{"compound": "Sr2LaGaO5", "space_group": "Fmmm", "system": "holes", "method": "HSE06 + spin-orbit coupling", "Seebeck coefficient at 600 K and a carrier concentration of 1e+18 cm⁻³ [μV/K]": 699, "Seebeck coefficient at 600 K and a carrier concentration of 1e+19 cm⁻³ [μV/K]": 501, "Seebeck coefficient at 600 K and a carrier concentration of 1e+20 cm⁻³ [μV/K]": 307, "Seebeck coefficient at 600 K and a carrier concentration of 1e+21 cm⁻³ [μV/K]": 141}
{"compound": "Ba2GeSb4S10", "space_group": "P42/mbc", "system": "Sb on Ge's site, in the growth that favours it most", "method": "r2SCAN+rVV10 with HSE06 band edges", "defect formation energy with EF halfway between the VBM and CBM [eV]": 0.72}
{"compound": "HgCu2SiS4", "space_group": "I-42m", "method": "r2SCAN", "enthalpy of formation [eV atom⁻¹]": -0.49}
{"compound": "C4H5N3O5", "space_group": "P-1", "system": "-1.2% biaxial strain in the (001) plane", "method": "r2SCAN+D4", "remark": "doubtful", "electron effective mass m* [m0]": 4.68}
{"compound": "La4RuNi3 intermetallic", "space_group": "Pmm2", "method": "HSE06", "remark": "doubtful: it relaxed to a cell whose proportions differ from the given one's by over 8%", "enthalpy of formation [eV atom⁻¹]": -0.29}
{"compound": "AlZnBSe4", "space_group": "I-4", "system": "lattice parameters set to ZnAlBS4 values", "method": "PBEsol", "lowest zone-center optical phonon frequency (negative if imaginary) [cm⁻¹]": 88.71, "ε∞ (isotropic average)": 7.722, "isotropically averaged refractive index n(λ → ∞)": 2.779, "birefringence (ne − no)": -0.070}
{"compound": "silver molybdenum oxide Ag2Mo2O7", "space_group": "P-1", "system": "S_O center, site multiplicity 2, Wyckoff letter i, coordinates 0.14, 0.75, 0.84", "method": "r2SCAN with HSE06 band edges", "remark": "further charges may be stable", "zero-phonon energy for electron capture at a centre of charge +1 [eV]": 2.23, "Franck–Condon shift for electron capture at charge +1 [eV]": 0.64, "average vibrational quantum for electron capture by a centre of charge +1 [meV]": 41, "classical ΔEb for nonradiative electron capture at charge +1 [eV]": 0.99, "photoluminescence peak energy for radiative recombination of a conduction-band electron with the defect in charge state +1 [eV]": 1.59, "emission bandwidth at 300 K for electron capture by a center of charge +1 [eV]": 0.47}
{"compound": "Ca6NbO8", "space_group": "Fm-3m", "method": "r2SCAN", "G [GPa]": 71.7, "Young's modulus [GPa]": 177, "Poisson ratio": 0.23, "mass density [g/cc]": 3.58, "bulk modulus B [GPa]": 110, "A^U": 0.01}
{"compound": "Al2AuPt2Zr3Mg", "space_group": "Amm2", "method": "r2SCAN", "electronic DOS in a window of about ±0.2 eV centered on the Fermi energy [states/eV per atom]": 0.349}
{"compound": "NiHf2N2", "space_group": "I4/mmm", "method": "r2SCAN", "bulk modulus K [GPa]": 258}
{"compound": "MnF2", "space_group": "Pbcn", "system": "at 300 K", "method": "r2SCAN+U", "κ_lat [W m⁻¹ K⁻¹]": 4.2, "κ_lat without phonon-isotope scattering [W m⁻¹ K⁻¹]": 4.2, "lattice thermal conductivity including grain-boundary scattering (100 nm grains) [W m⁻¹ K⁻¹]": 3.5, "lattice thermal diffusivity (D_lat) [mm²/s]": 1.5, "heat capacity at constant volume (Cv) [MJ/(m³ K)]": 2.82, "heat-capacity-weighted anharmonic phonon linewidth as a percentage of frequency": 3.5, "experiment": "MnF2 (P42/mnm): thermal conductivity 7.7 W/(m K) (single crystal, along a, 300 K)"}
{"compound": "calcium magnesium bismuth nitride CaMg2BiN", "space_group": "P4/mmm", "method": "r2SCAN", "Fermi-level DOS projected onto Ca 3d orbitals (per eV per Ca atom)": 0.00, "Fermi-level DOS projected onto Bi 6s orbitals (per eV per Bi atom)": 0.00, "Fermi-level DOS projected onto Bi 6p orbitals (per eV per Bi atom)": 0.004, "Fermi-level DOS projected onto N 2p orbitals (per eV per N atom)": 0.001}
{"compound": "α′-Ag3In", "space_group": "Pm-3m", "system": "+3.6% shear strain between [110] and [001]", "method": "r2SCAN", "avg. NN distance rNN [Å]": 2.924, "shortest Ag–X distance (X in the first shell) [Å]": 2.924, "longest center-to-vertex distance in the Ag coordination polyhedron [Å]": 2.999}
{"compound": "YPt2Al", "space_group": "P63/mmc", "method": "r2SCAN", "volume-normalised absorption cross-section of a small spherical particle in water over 400–700 nm [μm²/μm³]": 23, "volume-normalised absorption cross-section of a small spherical particle in water over 700–1350 nm [μm²/μm³]": 5.2}
{"compound": "AlGaTe2", "space_group": "Cm", "method": "HSE06+D3(BJ)", "mean atomic volume [Å³/atom]": 29.0}
{"compound": "indium gallium aluminum arsenide InGaAlAs3", "space_group": "C2221", "method": "PET-OMAD-S+D3(BJ) (machine-learned potential)", "enthalpy of formation [eV atom⁻¹]": -0.24}